Calculated properties

compound & space group & functional & relative total energy (P42/mnm phase taken as zero) [meV/atom] \\
\hline
beryllium monoxide & #176 & MS-B86bl & 38.77 \\